Computed values

BaThTe4 (C2/m) by r2SCAN+rVV10 → total spin moment 0.00 μB per formula unit
Nd2InGe2 (P4/mbm) by DFT-r2SCAN (remark: 4f moments left out) → magnetic moment per formula unit 0.00 μB
LiBe2BO4 (Pmn2_1, orthorhombic) by DFT-r2SCAN → magnetic moment 0.00 μB per formula unit
RuGaO4 (P21/c) by DFT-HSE06 (remark: other calculations of this phase find no net moment) → total magnetic moment per formula unit 1.00 Bohr magnetons
ZrVBr6 (P-31m, trigonal) by HISS → total spin moment 0.00 μB/formula unit
CsZn4GeAs2 (P4/mmm) by DFT-r2SCAN → total magnetic moment per formula unit 0.00 Bohr magnetons
Ca4AuSb3 (P6_3/mmc, hexagonal) by DFT-r2SCAN → total spin moment 0.00 μB per formula unit
manganese thiogallate (MnGa2S4) (P-3m1, trigonal) by DFT-HSE06 (remark: not the ground state) → total magnetic moment per formula unit 5.00 μB
mercurous sulphate (Hg2SO4) (P2/c, monoclinic) by DFT-HSE06 → total spin moment 0.00 μB/formula unit
double perovskite Ba2FeWO6 (Fm-3m, cubic) by PW91 → magnetic moment 4.0 μB per formula unit
trirutile Cr2WO6 by r2SCAN+U → total magnetic moment per formula unit 0.00 Bohr magnetons
FeNi2Zn (Pmmm, orthorhombic) by DFT-r2SCAN → net magnetic moment 4.00 μB per formula unit
Ti3Sn (Pm-3m) by r2SCAN+rVV10 → total spin moment 3.95 μB per formula unit
K2MoOBr5 (I4mm, tetragonal) by DD-PBE0 (remark: another spin order may be lower) → total magnetic moment per formula unit 1.00 Bohr magnetons
ZrRuCo4 (F-43m, cubic) by DFT-PBEsol (remark: another spin order may be lower) → net magnetic moment 6.32 μB/formula unit
GaGe2 (P4_2/ncm, tetragonal) by DFT-r2SCAN → total magnetic moment per formula unit 0.00 Bohr magnetons
MnCoO3 (R-3) by DFT-r2SCAN → magnetic moment per formula unit 0.00 μB
Pt2Sn3 (P6_3/mmc, hexagonal) by DFT-r2SCAN → magnetic moment 0.00 μB per formula unit
Ta2S (P4/nmm) by r2SCAN+rVV10 → total spin moment 0.00 μB/formula unit
CaYCrO4 (Pc, monoclinic) by r2SCAN+U → total spin moment 0.00 μB per formula unit
CoPtFe2 (Pmmm) by WC (remark: another spin order may be lower) → total magnetic moment per formula unit 7.36 μB
ScCoNiGe2 (I-4m2, tetragonal) by DFT-r2SCAN (remark: another spin order may be lower) → total magnetic moment 1.24 μB/formula unit
HfVSi2O7 (C2, monoclinic) by SCAN (remark: other calculations of this phase find no net moment) → total magnetic moment per formula unit 3.00 μB
elpasolite cesium sodium lanthanum chloride (Fm-3m, cubic) by r2SCAN0 → magnetic moment per formula unit 0.00 μB